First-principles data

tetragonal Rb2TaNbO6 in #107 | DFT-PBE | cell volume V 340.0 Å³ | number of formula units Z 2 | volume per atom 17.00 Å³
rhombohedral Sm in #166 | MACE-MPA-0 (machine-learned potential) | unit-cell volume (hexagonal axes, 9 atoms) 304.9 Å³ | volume per atom 33.88 Å³
MgZn2HgSeTe3 in Pm | GAM | unit cell volume 259.3 Å³ | number of formula units Z 1
rhombohedral ordered CdS0.2Se0.8 in #160 | Stillinger-Weber (force field) | unit cell volume (hexagonal axes) 812.8 Å³ | number of atoms in the cell 30
orthorhombic CaF2 | N12 | unit-cell volume (12 atoms) 145.5 Å³
monoclinic Te3Cl2 in #14 | r2SCAN+rVV10 | unit-cell volume 654.8 Å³ | number of formula units Z 4
Na4TiTeSe3 in P21 | r2SCAN+rVV10 | cell volume (Z = 2) 464.9 Å³ | volume per atom 25.83 Å³
monoclinic SiO2 in #14 | optPBE-vdW | volume of the unit cell (24 atoms) 332.8 Å³
monoclinic La2ZnPtO6 in #14 | DFT-r2SCAN | volume of the unit cell (Z = 2) 252.6 Å³ | volume per atom 12.63 Å³
hexagonal Li3Bi in #194 | PET-OMat-S+D3(BJ) (machine-learned potential) | unit-cell volume (Z = 2) 156.0 Å³ | volume per atom 19.50 Å³
trigonal Ga3P2As in #156 | revPBE+D3(BJ) | conventional cell volume 127.2 Å³ | number of formula units Z 1
monoclinic Li3AlHfO5 in #8 | DFT-r2SCAN | unit cell volume 182.0 Å³ | number of atoms in the cell 20 | volume per atom 9.100 Å³
MgGe2Te3 in P-3m1 | r2SCAN+rVV10 | volume of the unit cell (6 atoms) 158.4 Å³
rhombohedral Zr2GaC in #160 | DFT-PBEsol | unit cell volume (hexagonal axes) 199.3 Å³ | number of atoms in the cell 12 | volume per atom 16.61 Å³
tetragonal Ca2ZnN2 in #139 | PET-OMat-S (machine-learned potential) | cell volume V 163.6 Å³ | number of atoms in the cell 10
tetragonal Sr2HfZrO6 in #87 | MACE-MPA-0+D3(BJ) (machine-learned potential) | unit cell volume (20 atoms) 278.6 Å³
GaAlSb2 in P-4m2 | PBEsol+D3(BJ) | unit cell volume 112.3 Å³ | number of formula units Z 1
trigonal CsNaCdS2 in #156 | WC | volume of the unit cell (Z = 1) 138.6 Å³ | volume per atom 27.73 Å³
rhombohedral Pb7S5Se2 in #166 | DFT-PBEsol | cell volume (hexagonal axes, 42 atoms) 1111 Å³ | volume per atom 26.44 Å³
orthorhombic Y2ZrO5 in #62 | DFT-r2SCAN | unit cell volume (32 atoms) 377.3 Å³
monoclinic Zn2SO in #6 | N12 | conventional cell volume 181.5 Å³ | number of formula units Z 3 | volume per atom 15.13 Å³
tetragonal CaGeN in #129 | DFT-r2SCAN | unit cell volume (Z = 2) 95.20 Å³
ScGaAl2N4 in Pm | MACE-MPA-0 (machine-learned potential) | volume of the unit cell 94.55 Å³ | number of formula units Z 1
orthorhombic Sr3GeP4 in #62 | r2SCAN+rVV10 | volume of the unit cell 796.2 Å³ | number of atoms in the cell 32